DFT results

formula & symmetry & case & theory & remark & result \\
\hline
Eu3Ge2As4 & P2_1/c, monoclinic & - & r²SCAN+rVV10 & - & europium 5d density of states at the Fermi energy per eV per europium atom 0.12; europium 4f density of states at the Fermi energy per eV per europium atom 0.91; germanium 4s density of states at the Fermi energy per eV per germanium atom 0.031; germanium 4p density of states at the Fermi energy per eV per germanium atom 0.034; arsenic 4s density of states at the Fermi energy per eV per arsenic atom 0.005; arsenic 4p density of states at the Fermi energy per eV per arsenic atom 0.078 \\
Ba2ScPd3As4 & P-4m2, tetragonal & - & DFT (r2SCAN) & - & density of states at the Fermi energy 0.33 per eV per atom \\
BaMg3TiN4 & Cm, monoclinic & antisite magnesium on the titanium sublattice (Mg_Ti) & r²SCAN with HSE06 band edges & further charges may be stable & trap level Et − Ev (2-/-) 1.05 eV; trap depth Ec − Et (2-/-) 2.27 eV \\
H2Te2O3F4 & Fdd2, orthorhombic & - & r²SCAN+rVV10 & - & energy above the hull (EAH) 0.0 meV per atom; cohesive energy 3.64 eV/atom; crystal density 4.53 g/cc; heat of formation with spin-orbit effects included -1.651 eV/atom \\
fcc Al(111)/rhombohedral RbTbS2(10-14) contact & - & - & r²SCAN+rVV10 with HSE06 band edges & this method failed a lab check: a barrier's change between two metals on one substrate; 4f levels left out & ΦBn 0.822 eV; ΦBp 2.30 eV \\
Fm-3m Pb(100) on R-3m MgCN2(01-12) & - & - & r²SCAN+rVV10 with HSE06 band edges & this method failed a lab check: a barrier's change between two metals on one substrate & ΦBn 2.40 eV; ΦBp 2.63 eV \\
glassy GeTeSe (atomic ratio Ge:Te:Se = 26:31:43) & - & - & r²SCAN with HSE06's shift & a learned potential made the glass & refractive index at a wavelength of 1550 nm 2.948 \\
CoPTe & Pmn21 & - & DFT (r2SCAN) & - & EFG Vzz (Te) 21.4 ×10²¹ V/m²; tellurium electric field gradient (EFG) asymmetry parameter 0.76 \\
PdNi2Al & P4/mmm, tetragonal & -0.5% uniaxial strain along [001] & PET-OMat-S (machine-learned potential) & - & frequency of the lowest Γ-point optical mode (negative values denote imaginary frequencies) 145.9 1/cm \\
Fe4Al3B2 & P4/mmm, tetragonal & platinum atom occupying an iron lattice site (Pt_Fe) (14-fold site), 1 in 16 & hybrid DFT (HSE06) & - & DOS within ~0.4 eV of EF 0.089 states/eV per atom \\
Ba2Pt3AuBi4 & P-4m2, tetragonal & - & r²SCAN+rVV10 & - & product of resistivity and electron mean free path along the least favourable axis 42.6 ×10⁻¹⁶ Ω m² \\
IrZnBi & I4/mmm, tetragonal & - & DFT (r2SCAN) & - & volume-specific absorption cross-section σ_abs/V of a small sphere in H₂O (400–700 nm) 12 μm²/μm³; volume-specific absorption cross-section σ_abs/V of a small sphere in H₂O (700–1350 nm) 4.5 μm²/μm³ \\
Ca2Sn3O8 & P6_3mc, hexagonal & - & DFT (r2SCAN) & - & static k value 8.9 \\
MgZr3C & Pm-3m & - & MACE-MPA-0 (machine-learned potential) & - & volume per atom 19.4 A^3/atom \\
Ta3WMo8 & Immm, orthorhombic & - & DFT (r2SCAN) & - & imaginary dielectric function ε2 (interband only) at 0.5 eV 48; imaginary dielectric function ε2 (interband only) at 0.75 eV 37; imaginary dielectric function ε2 (interband only) at 1 eV 40; imaginary dielectric function ε2 (interband only) at 1.25 eV 38; imaginary dielectric function ε2 (interband only) at 1.5 eV 32; imaginary dielectric function ε2 (interband only) at 2 eV 25 \\
Hf2Cu/AlP(001) Schottky junction & - & - & DFT (r2SCAN) & - & interface energy per unit area 0.42 J m⁻² \\